DFT results

With r²SCAN+rVV10, we obtain for Cs3GeAsSe5 [P21/c] a Bader volume averaged over Cs sites of 39.0 Å³, a Bader volume averaged over Ge sites of 15.8 Å³, a Bader volume averaged over As sites of 22.9 Å³ and a Bader volume averaged over Se sites of 39.0 Å³. Calculations on Na4ZnCr3O8 [R-3m] with r²SCAN+U yield a Bader volume averaged over Na sites of 7.5 Å³, a Bader volume averaged over Zn sites of 8.6 Å³, a Bader volume averaged over Cr sites of 7.6 Å³ and a Bader volume averaged over O sites of 12.8 Å³. Calculations on GdY2Mg3Pd2Ag [Amm2, no. 38] with r2SCAN meta-GGA yield a Bader volume averaged over Gd sites of 20.5 Å³, a Bader volume averaged over Y sites of 17.8 Å³, a Bader volume averaged over Mg sites of 8.8 Å³, a Bader volume averaged over Pd sites of 37.9 Å³ and a Bader volume averaged over Ag sites of 42.3 Å³. With r²SCAN+U, we obtain for MgMnSi4O10 [P4/ncc, no. 130] a Bader volume averaged over Mg sites of 5.2 Å³, a Bader volume averaged over Mn sites of 13.4 Å³, a Bader volume averaged over Si sites of 2.7 Å³ and a Bader volume averaged over O sites of 16.5 Å³.